Simulation summary

Calculations on electrons in CaSb2O4 (space group C2/m) with HSE06+SOC yield a thermopower at 300 K for a doping level of 1e+18 cm⁻³ of -583 μV/K, a thermopower at 300 K for a doping level of 1e+19 cm⁻³ of -385 μV/K, a thermopower at 300 K for a doping level of 1e+20 cm⁻³ of -192 μV/K and a thermopower at 300 K for a doping level of 1e+21 cm⁻³ of -53 μV/K.
Calculations on brannerite-type MgV₂O₆ (300 K) with r2SCAN+rVV10 yield a median speed of the phonons responsible for heat conduction along the hardest heat-flow direction of 1.8 km/s and a median lifetime of phonons carrying heat along the worst-conducting direction of 3.5 ps.
With r2SCAN+rVV10, we obtain for BiGe4Te5 (space group Immm) a CIELAB lightness L* of 92, a CIELAB a* of 0.00, a b* coordinate in CIELAB colour space of -2 and a C* (CIELAB color) of 2.
Calculations on In3GaAlP5 (space group R3m) with GGA-PBEsol yield a lowest zone-centre optic mode frequency (negative when imaginary) of 41.91 cm^-1.